According to r2SCAN meta-GGA, Y6SbS5 (C2/m, No. 12) has an elastic constant C46 of 30.0 GPa.

According to r2SCAN meta-GGA, GdNi9In2 (P4/mbm, No. 127) has an elastic constant C11 of 260 GPa, an elastic constant C12 of 108 GPa, an elastic constant C13 of 108 GPa, an elastic constant C33 of 229 GPa, an elastic constant C44 of 59.6 GPa and an elastic constant C66 of 87.1 GPa.

According to r²SCAN+U, 1:2 ordered perovskite Sr3NiTa2O9 has an elastic constant C11 of 282 GPa, an elastic constant C12 of 103 GPa, an elastic constant C13 of 104 GPa, an elastic constant C33 of 288 GPa, an elastic constant C44 of 88.7 GPa and an elastic constant C14 of -1.9 GPa.

At the r2SCAN meta-GGA level, Nb2CS MAX phase (P6_3/mmc, No. 194) shows an elastic constant C11 of 299 GPa, an elastic constant C12 of 108 GPa, an elastic constant C13 of 160 GPa, an elastic constant C33 of 330 GPa and an elastic constant C44 of 119 GPa.